First-principles data

Q: What does r²SCAN+rVV10 give for Hg3 Rb2 Te2 (C2/m)?
A: The conduction-band effective mass is 0.22 m0.

Q: What does r²SCAN+rVV10 give for C10H14O4Pt (P-1) (+1% biaxial strain in the (001) plane, other dimensions held) (remark: doubtful)?
A: The conduction-band effective mass is 2.70 m0.

Q: What does r2SCAN give for SrPbCdO4 (P2/m)?
A: The conduction-band effective mass is 0.29 m0.

Task: estimate the r²SCAN+rVV10 result for F6 Hg3 O2 Ti1 (R-3m).
Answer: conduction-band effective mass 0.38 m0

Q: What does OFR2 give for As1 Ca2 Cl1 S2 Zn2 (Imm2)?
A: The conduction-band effective mass is 0.23 m0.

Task: estimate the r²SCAN+U+rVV10 result for BiCrBr6 (C2).
Answer: conduction-band effective mass 2.30 m0

Q: What does r2SCAN give for K2Y4Cu4S9 (C2/m)?
A: The conduction-band effective mass is 0.73 m0.

Q: What does r2SCAN give for Cs2KZn2F7 (I4/mmm)?
A: The conduction-band effective mass is 0.48 m0.

Task: estimate the HSE06 without spin-orbit coupling, over all directions result for Ba2 O6 Sr1 U1 (Fm-3m) (carriers: electrons) (remark: or more).
Answer: conduction-band effective mass 50.00 m0

Task: estimate the r²SCAN+rVV10 result for Ba2 Sb2 Sr1 (P-3m1).
Answer: conduction-band effective mass 0.41 m0

Q: What does r2SCAN give for TbErCu2O4 (P-3m1)?
A: The conduction-band effective mass is 0.78 m0.

Q: What does HSE06 give for BeO (P42/mnm) (-3% uniaxial strain along [100])?
A: The conduction-band effective mass is 0.58 m0.

Task: estimate the r²SCAN+rVV10 result for Ba3 S6 U1 Zr1 (R-3c).
Answer: conduction-band effective mass 1.30 m0

Task: estimate the r²SCAN+D3(BJ) result for Rb2CaZnF6 (Fm-3m).
Answer: conduction-band effective mass 0.50 m0

Q: What does r2SCAN give for Na4GeS4 (P-421c)?
A: The conduction-band effective mass is 0.81 m0.

Q: What does r2SCAN give for Li4 O6 Sb1 Tl1 (C2/m)?
A: The conduction-band effective mass is 0.36 m0.